First-principles data

* ZnScPdNi in F4̄3m: PBEsol unit cell volume 230.6 Å³, number of atoms in the cell 16
* BaSbAs in P2₁/m: r2SCAN+rVV10 unit cell volume (6 atoms) 193.3 Å³
* BaAuF in P2₁/m: PBE volume of the unit cell 152.8 Å³, number of formula units Z 2
* Cr₃Fe₃Si₂P in P6̄2m: r2SCAN volume of the conventional unit cell 107.7 Å³, number of atoms in the cell 9
* K₂BeGeSe₄ in I4̄: r2SCAN+rVV10 conventional cell volume (16 atoms) 416.6 Å³
* chromite (FeCr₂O₄): BLYP volume of the conventional unit cell (56 atoms) 609.8 Å³
* rock-salt LiBr in Fm-3m: PET-OMAD-S (machine-learned potential) volume of the conventional unit cell (8 atoms) 158.4 Å³
* Zr₆Ni₂N in C2/m: r2SCAN volume of the unit cell 324.0 Å³, number of atoms in the cell 18
* Cs2TiMo3O12 in P321: r2SCAN unit cell volume (Z = 1) 385.7 Å³
* Ga₃P₂As in Cm: MACE-MPA-0 (machine-learned potential) conventional cell volume 524.7 Å³, number of formula units Z 4
* La₅SbS₄ in I4/mmm: r2SCAN+rVV10 conventional cell volume 545.8 Å³, number of atoms in the cell 20, volume per atom 27.29 Å³
* In4GaTe3Se2 in R-3m: PBEsol volume of the conventional unit cell (hexagonal axes, 30 atoms) 790.2 Å³
* Al₅Sb₃Te₃ in Pmm2: r2SCAN conventional cell volume (11 atoms) 341.8 Å³
* InAlSb2 in Pmc21: PET-OMat-S (machine-learned potential) volume of the unit cell 265.8 Å³, number of formula units Z 2
* copper(III) oxide in I4̄m2: r2SCAN unit cell volume 110.0 Å³, number of formula units Z 2
* TiIrBi in F-43m: r2SCAN+D4 cell volume V (12 atoms) 244.1 Å³, volume per atom 20.34 Å³
* barium zinc tungstate in P3̄m1: r2SCAN+rVV10 unit cell volume (Z = 3) 408.3 Å³
* hexagonal sodium antimonide in P6₃/mmc: PBE volume of the unit cell (8 atoms) 239.0 Å³
* Hg₂GeS₄ in I4̄2m: r2SCAN unit cell volume 356.2 Å³, number of formula units Z 2, volume per atom 25.44 Å³
* SrNiCuZn in R3m: HSE06 unit cell volume (hexagonal axes, 12 atoms) 245.4 Å³, volume per atom 20.45 Å³
* Fe₁₃Ag₃ in P4/mmm: r2SCAN volume of the unit cell (16 atoms) 207.0 Å³
* LiGaGe in P6₃mc: r2SCAN+rVV10 cell volume (6 atoms) 101.2 Å³
* germania in C2: r2SCAN conventional cell volume (24 atoms) 406.3 Å³
* FePt₃Pd₁₂ in P4/mmm: MACE-MPA-0 (machine-learned potential) cell volume V (16 atoms) 243.8 Å³, volume per atom 15.24 Å³
* Ra2LaBiO6 in R-3: r2SCANh volume of the unit cell (hexagonal axes, 30 atoms) 523.5 Å³
* NaAlSe2 in R-3m: r2SCAN conventional cell volume (hexagonal axes) 250.7 Å³, number of formula units Z 3
* InAlBP₃ in Imm2: PBEsol cell volume V (Z = 2) 223.2 Å³
* CsRbK2Zn2O4 in Amm2: r2SCAN+D3(BJ) cell volume V (20 atoms) 444.7 Å³, volume per atom 22.23 Å³
* Hg2ZnS2Se in I-4m2: PBE unit cell volume (12 atoms) 309.5 Å³
* Au₅Sn₂ in P4/mmm: MACE-MPA-0 (machine-learned potential) unit cell volume 148.0 Å³, number of atoms in the cell 7
* TlHS in P1̄: r2SCAN+D3(BJ) unit cell volume (Z = 2) 140.9 Å³, volume per atom 23.49 Å³
* Be₁₅InSn₁₆P₃₂ in P4̄: r2SCAN volume of the unit cell 1295 Å³, number of atoms in the cell 64